formula	space group	method	remark	result
KTcCl6	R-3m	GAM	-	DOS near EF (about ±0.2 eV) 1.411 states/eV per atom
Pb₄ZnSe₄Te	I4mm, No. 107	DFT-PBEsol	doubtful: the gap is so narrow that the bands may be crossed or inverted	calculated direct gap Eg,dir 0.460 eV
V₁₂RuSi₃ (vanadium ruthenium silicide)	Pmmm, No. 47	DFT-r2SCAN	-	elastic stiffness constant C44 92.0 GPa; elastic stiffness constant C55 97.2 GPa; elastic stiffness constant C66 89.4 GPa
Fe₅Al₃B₂ (iron aluminum boride)	P4/mbm, No. 127	DFT-r2SCAN	-	net magnetization 0.0 μ_B/atom